DFT results

Formula  Symmetry  Case  Functional  Remark  Result
tetragonal Al3Ru (100)  P4_2/mnm, tetragonal  thickness t = 9.7 Å  HSE06  doubtful: it includes the strain energy of another functional's geometry  surface energy 2.42 J/m2
monoclinic Fe3Cr4Zr2C3  C2/c, monoclinic  -  r²SCAN  -  states at the Fermi level per eV per atom of its element (Zr 4d) 0.30; states at the Fermi level per eV per atom of its element (Cr 3d) 0.85; states at the Fermi level per eV per atom of its element (Fe 3d) 0.48; states at the Fermi level per eV per atom of its element (C 2p) 0.075
triclinic W2AlMnO8  P-1, triclinic  -  r²SCAN+U  -  hole mass (at 8° from a) 10 m_e; hole mass (at 9° from the normal to the ac plane) 20 m_e
Yb3Re2O10  C2/m  -  r²SCAN  -  nearest neighbours (Re–O) 1.83 Å; nearest neighbours (Yb–O) 2.26 Å